Task: estimate the HSE06+SOC result for mobile holes (h⁺) in N6 Na3 O12 Rh1 (R-3m).
Answer: Seebeck coefficient at 600 K (doping 1e+18 per cm³) 786 μV/K, Seebeck coefficient at 600 K (doping 1e+19 per cm³) 587 μV/K, Seebeck coefficient at 600 K (doping 1e+20 per cm³) 389 μV/K and Seebeck coefficient at 600 K (doping 1e+21 per cm³) 188 μV/K

Q: What does r²SCAN give for Al4 As2 O9 (Pbam) (at a temperature of 300 K)?
A: The median free path (heat carriers) is 110 nm, the median speed (heat carriers) is 4.0 km/s and the median lifetime (heat carriers) is 24 ps.

Task: estimate the HSE result for B2 O6 Pt1 Sr1 (R-3).
Answer: lattice constant a 4.846 Å and lattice constant c 16.90 Å

Q: What does GGA-PBEsol give for Ba2 Mg1 S3 (P-3m1)?
A: The lowest optical phonon at the zone centre (negative if imaginary) is 66.86 cm⁻¹, the mean electronic relative permittivity is 5.597, the long-wavelength refractive index (mean over directions) is 2.366 and the birefringence (extraordinary less ordinary index) is 0.027.

Task: estimate the r2SCAN+rVV10 result for C13H13BrCuN2O2 (P-1).
Answer: quadrupole coupling size (Br) 198 MHz and highest NQR line (Br) 100 MHz

Q: What does r²SCAN give for Ga1 Ni2 Zn1 (P4/mmm)?
A: The interband ε2 (3 eV) is 5.8 and the interband ε2 (5 eV) is 8.3.

Q: What does r²SCAN give for Au2 Bi1 P2 (Cmcm)?
A: The nearest neighbours (P–P) is 2.20 Å, the nearest neighbours (Au–P) is 2.34 Å and the nearest neighbours (Au–Bi) is 2.90 Å.

Task: estimate the r²SCAN result for Au7 Mg12 Sr2 (P-6).
Answer: elastic constant (C11) 83.0 GPa, elastic constant (C12) 46.3 GPa, elastic constant (C13) 52.7 GPa, elastic constant (C33) 70.5 GPa and elastic constant (C44) 28.7 GPa